Calculated properties

At the HSE level, a B-for-Si substitution next to Cu at an interstitial site in quartz (silica) in P3_221, trigonal shows a metastable transition level above valence band (0/-1) of 7.15 eV and a metastable transition level below conduction band (0/-1) of 0.64 eV. According to HSE, N on O's site in InGaZnO4 in P2/m (an ordered alloy) has a metastable transition level above valence band (+3/+2) of 1.02 eV, a metastable transition level below conduction band (+3/+2) of 1.96 eV, a metastable transition level above valence band (+2/+1) of 1.25 eV, a metastable transition level below conduction band (+2/+1) of 1.73 eV, a metastable transition level above valence band (+1/0) of 0.44 eV and a metastable transition level below conduction band (+1/0) of 2.54 eV. At the HSE level, a Mg-for-Ga substitution next to a S-for-O substitution in beta-gallium oxide shows a metastable transition level above valence band (+4/+3) of 0.28 eV, a metastable transition level below conduction band (+4/+3) of 3.90 eV, a metastable transition level above valence band (+3/+2) of 2.62 eV, a metastable transition level below conduction band (+3/+2) of 1.56 eV, a metastable transition level above valence band (+2/+1) of 0.85 eV and a metastable transition level below conduction band (+2/+1) of 3.34 eV. According to PBE0, an O vacancy defect next to a Si vacancy defect in sinoite (disilicon dinitride oxide) has a metastable transition level above valence band (+1/0) of 1.84 eV. According to HSE, a C-for-N substitution next to a Li-for-Ga substitution in wurtzite gallium nitride in P6_3mc, hexagonal (remark: C_N–Li_Ga(+5) can rearrange into a lower defect; C_N–Li_Ga(+5) may not be converged; C_N–Li_Ga can rearrange into a lower defect) has a metastable transition level above valence band (+5/+4) of 0.18 eV and a metastable transition level below conduction band (+5/+4) of 3.02 eV. At the r²SCAN level, a C-for-O substitution next to a F-for-O substitution in monoclinic zirconia in P2_1/c, monoclinic (remark: C_O–F_O(+7) may not be converged) shows a metastable transition level above valence band (+7/+6) of 2.13 eV. According to r²SCAN, La on Hf's site next to W on Hf's site in HfZrO4 in Pc (an ordered alloy) has a metastable transition level above valence band (-2/-3) of 4.07 eV. At the HSE level, P on C's site next to interstitial H in 4H-SiC in P63mc shows a metastable transition level above valence band (+2/+1) of 1.79 eV, a metastable transition level below conduction band (+2/+1) of 1.35 eV, a metastable transition level above valence band (+1/0) of 0.49 eV and a metastable transition level below conduction band (+1/0) of 2.66 eV.